Simulation summary

r²SCAN gives La5AgIn4 [P4/mmm] a volume of the unit cell of 302.5 Å³, a number of formula units Z of 1 and a volume per atom of 30.25 Å³.